Hf2Fe2Si2C [C2/m]
functional: DFT-r2SCAN
worst-axis resistivity scaling figure of merit ρ_0 × λ: 31.2 ×10⁻¹⁶ Ω m²

BiAlSbO6 [P-31c]
functional: DFT-r2SCAN
free-carrier plasma energy without interband screening: 2.69 eV
lowest unscreened intraband plasma energy over electric-field directions: 2.42 eV
ħω of the lowest plasmon: 1.44 eV
onset of interband transitions: 1.16 eV
energy width of the transparent range above the plasmon: 0.00 eV
solar absorptance α_s (opaque): 75 %

AgCaSeBr [R3̄m]
functional: DFT-HSE06
theoretical min. direct gap: 2.63 eV
theoretical band gap with SOC: 2.54 eV

gallium bismuth sulfide (GaBiS) [C2/m]
functional: HSE06+D3
unit-cell parameter a: 12.26 angstrom
lattice parameter b: 3.883 angstrom
cell parameter along the c axis: 7.525 angstrom
density: 6.183 g/cm^3
avg. NN distance r_NN: 2.470 angstrom
∠(a, c) of the conventional cell: 111.2 °

sodium uranium molybdenum oxide (Na₂UMoO₆) [P2₁/c]
functional: r2SCAN+U
closest Mo–O contact distance: 2.00 angstrom
closest U–O contact distance: 2.03 angstrom
closest Na–O contact distance: 2.38 angstrom

Mg6Ge2C3 [Immm]
functional: DFT-HSE06
net spin moment: 0.00 μB per atom

Sc3VO7 [C2221]
functional: r2SCAN + SOC
spin-splitting energy ΔE (VB): 0.00 meV
SOC-induced conduction-band spin splitting: 0.00 meV

barium gallium bismuth oxide (Ba₂GaBiO) [P2₁/m], absolute temperature 300 K
functional: r2SCAN+rVV10
upper cut-off frequency enclosing 50% of the integrated spectral thermal conductivity κ(ω): 33 cm-1
upper cut-off frequency enclosing 90% of the integrated spectral thermal conductivity κ(ω): 80 cm-1